Computed values

We ran HSE06 with spin–orbit coupling on Si0.46875Ge0.53125/Si0.875Ge0.125 on Si(110) and found that its conduction band offset of the second layer with respect to the first layer is -0.082 eV, its valence band offset of the first layer with respect to the second layer is 0.434 eV, its calculated band gap of the first layer is 0.663 eV and its calculated band gap of the second layer is 1.016 eV. We ran HSE06 with spin–orbit coupling on In0.8125Al0.1875As0.625P0.375/In0.625Al0.375As on InP(001) and found that its conduction band offset of the second layer with respect to the first layer is 0.081 eV, its valence band offset of the first layer with respect to the second layer is -0.041 eV, its calculated band gap of the first layer is 1.108 eV and its calculated band gap of the second layer is 1.149 eV. When the AlPSb (Sb content 12.5%)/Cd₀.₁₂₅Mg₀.₈₇₅S₀.₈₇₅Te₀.₁₂₅ heterojunction, coherently strained to (110)-oriented Ge is calculated with HSE06 with spin–orbit coupling (remark: this method failed a lab check: barrier for electrons), the conduction band offset of the second layer with respect to the first layer is 0.232 eV. We ran a dielectric-dependent hybrid with spin–orbit coupling on the strontium zirconate/PbZr₀.₂₅Hf₀.₇₅O₃ heterojunction, coherently strained to (001)-oriented PbZr₀.₂₅Hf₀.₇₅O₃ (remark: this method failed a lab check: barrier for electrons) and found that its conduction band offset of the second layer with respect to the first layer is -1.153 eV. We ran HSE06 with spin–orbit coupling on the SiGe (Ge content 96.875%)/GaAsSb (Sb content 25%) heterojunction, coherently strained to (110)-oriented In₀.₁₂₅Ga₀.₈₇₅As (remark: this method failed a lab check: barrier for electrons) and found that its conduction band offset of the second layer with respect to the first layer is 0.113 eV. We ran a dielectric-dependent hybrid with spin–orbit coupling on SrZr0.25Ge0.75O3/K0.5Ag0.5TaO3 on K0.5Ag0.5TaO3(001) (remark: this method failed a lab check: barrier for electrons) and found that its conduction band offset of the second layer with respect to the first layer is -0.798 eV. When the calcium zirconate/PbHf₀.₇₅Ge₀.₂₅O₃ heterojunction, coherently strained to (001)-oriented BiScO₃ is calculated with a dielectric-dependent hybrid with spin–orbit coupling (remark: this method failed a lab check: barrier for electrons), the conduction band offset of the second layer with respect to the first layer is -1.868 eV. We ran a dielectric-dependent hybrid with spin–orbit coupling on the K₀.₅Na₀.₅NbO₃/LaAl₀.₅Sc₀.₅O₃ heterojunction, coherently strained to (001)-oriented K₀.₅Na₀.₅NbO₃ (remark: this method failed a lab check: barrier for electrons) and found that its conduction band offset of the second layer with respect to the first layer is 3.180 eV.